| crystal | space group | method | result |
|---|---|---|---|
| ordered V2Al0.75Ga0.25 | Immm | PET-MAD-S 1.6 (machine-learned potential) | Voigt–Reuss–Hill shear modulus 67.85 GPa; E_VRH 176.5 GPa; highest zone-center phonon frequency of the computed cell 354.8 1/cm; mixing energy relative to V2Ga and V2Al in the I4/mmm structure -0.861 meV atom⁻¹; ν (Hill average) 0.300; isotropic aggregate VP 6.556 km/s |
| Cd2GeSe4 | P1 | MACE-MPA-0 (machine-learned potential) | Voigt–Reuss–Hill shear modulus 10.39 GPa; E_VRH 26.88 GPa; highest zone-center phonon frequency of the computed cell 257.9 1/cm; energy relative to the ordered I-42m structure 64.74 meV atom⁻¹; ν (Hill average) 0.293; isotropic aggregate VP 2.675 km/s |
| Al2Ge2O8Sr | P-3 | PET-OMat-S (machine-learned potential) | Voigt–Reuss–Hill shear modulus 34.78 GPa; E_VRH 91.23 GPa; C11 148.5 GPa; C12 70.55 GPa; C13 45.54 GPa; C33 117.9 GPa |
| As3B2Ga4Sb3 | P3m1 | PBEsol | Voigt–Reuss–Hill shear modulus 32.24 GPa; E_VRH 83.36 GPa; C11 98.32 GPa; C12 50.72 GPa; C13 39.58 GPa; C33 153.1 GPa |